Computed values

SnSc2O5 [Cmc2_1]; MACE-MPA-0 (machine-learned potential); lowest optical phonon at the zone centre (negative if imaginary): -148.1 cm⁻¹
HfZrAg [P4/nmm]; PBEsol; lowest optical phonon at the zone centre (negative if imaginary): 68.40 cm⁻¹
In2ZnLa3 [P4/mmm], +1.5% isotropic strain within the (001) plane; r²SCAN; lowest optical phonon at the zone centre (negative if imaginary): 58.58 cm⁻¹
AlGa5N6 [P3m1]; PBEsol; lowest optical phonon at the zone centre (negative if imaginary): 75.91 cm⁻¹; mean electronic relative permittivity: 5.721; long-wavelength refractive index (mean over directions): 2.392; birefringence (extraordinary less ordinary index): -0.007
ordered CdSe0.8Te0.2 [R3m]; PBEsol; lowest optical phonon at the zone centre (negative if imaginary): 21.74 cm⁻¹
D022 Al3V, -0.5% isotropic strain within the (110) plane; LDA; lowest optical phonon at the zone centre (negative if imaginary): 227.6 cm⁻¹
TiTaN2 [Pmc2_1]; PBEsol; lowest optical phonon at the zone centre (negative if imaginary): 94.31 cm⁻¹
CaLaAuCu [F-43m]; LDA; lowest optical phonon at the zone centre (negative if imaginary): 58.39 cm⁻¹
GeC [Imm2]; PBEsol; lowest optical phonon at the zone centre (negative if imaginary): 163.0 cm⁻¹
Al2FeY [Cmcm]; r²SCAN; lowest optical phonon at the zone centre (negative if imaginary): 107.6 cm⁻¹
Al2YSc2N5 [R-3m]; r²SCAN; lowest optical phonon at the zone centre (negative if imaginary): 98.76 cm⁻¹; lattice thermal conductivity across the c axis at 300 K: 9.011 W/(m K)
PtNi8La2Si [Immm]; r²SCAN; lowest optical phonon at the zone centre (negative if imaginary): 66.09 cm⁻¹
SnAu3 [Pmmn]; HSE06; lowest optical phonon at the zone centre (negative if imaginary): 28.22 cm⁻¹
GaAuSe2 [P-4m2]; r²SCAN; lowest optical phonon at the zone centre (negative if imaginary): -38.18 cm⁻¹
KIO3 [Pmn2_1]; PBEsol; lowest optical phonon at the zone centre (negative if imaginary): -64.64 cm⁻¹
open-framework Si (Si24) [Cmcm], -1.6% uniaxial strain along [010]; HSE06; lowest optical phonon at the zone centre (negative if imaginary): 60.06 cm⁻¹
Al2SrO4 [Pnma]; r²SCAN; lowest optical phonon at the zone centre (negative if imaginary): 101.9 cm⁻¹; mean electronic relative permittivity: 3.407; long-wavelength refractive index (mean over directions): 1.846; vs measured: Al2SrO4 (P21): refractive index 1.649 (at 589 nm, least principal value)
Al3CuIrAg [P2/m]; PBEsol; lowest optical phonon at the zone centre (negative if imaginary): 59.67 cm⁻¹; electron-phonon coupling constant λ: 0.561; electrons' mean free path at 300 K: 9.021 nm
TaSnMnS6 [P3m1]; rVV10; lowest optical phonon at the zone centre (negative if imaginary): 22.63 cm⁻¹
WO2Cl2 [Pmc2_1], -3% isotropic strain within the (100) plane; LDA; lowest optical phonon at the zone centre (negative if imaginary): -59.60 cm⁻¹
CrB [Cmcm]; HSE06; lowest optical phonon at the zone centre (negative if imaginary): 278.8 cm⁻¹
ordered HgS0.5Se0.5 [Pmn2_1]; PBEsol (remark: metallic, and in good metals electrons carry most of the heat; the lattice part leaves out scattering by electrons, so may be too high); lowest optical phonon at the zone centre (negative if imaginary): 19.30 cm⁻¹; mean lattice thermal conductivity at 300 K: 0.985 W/(m K); mean lattice thermal conductivity at 300 K with a single isotope of each element: 0.987 W/(m K)
AlGaNAs [Cc]; PET-OMat-S (machine-learned potential); lowest optical phonon at the zone centre (negative if imaginary): 116.1 cm⁻¹
GaNiP [F-43m]; BLYP; lowest optical phonon at the zone centre (negative if imaginary): 175.7 cm⁻¹
Sn2Co [I4/mcm], +1.5% axial strain in the [110] direction; PBEsol; lowest optical phonon at the zone centre (negative if imaginary): 103.3 cm⁻¹
D022 NbAl3 [I4/mmm], -2.4% biaxial strain in the (110) plane; optB88-vdW; lowest optical phonon at the zone centre (negative if imaginary): 169.1 cm⁻¹
NbInO4 [I4_1md]; PBEsol; lowest optical phonon at the zone centre (negative if imaginary): 42.88 cm⁻¹
InZn2Ca [Fm-3m]; WC; lowest optical phonon at the zone centre (negative if imaginary): 113.2 cm⁻¹
CuAuSn [I4/mmm], +1% biaxial strain in the (001) plane; r²SCAN; lowest optical phonon at the zone centre (negative if imaginary): 22.00 cm⁻¹
AuMoNb2 [Fm-3m]; LDA; lowest optical phonon at the zone centre (negative if imaginary): 123.0 cm⁻¹
Ni3Ge [P6_3/mmc], +2.4% axial strain in the [1-100] direction; PET-OMat-S (machine-learned potential); lowest optical phonon at the zone centre (negative if imaginary): 29.80 cm⁻¹
Al5Mn [P-62m], +1.5% biaxial strain in (0001), no Poisson relaxation; PBEsol; lowest optical phonon at the zone centre (negative if imaginary): 164.0 cm⁻¹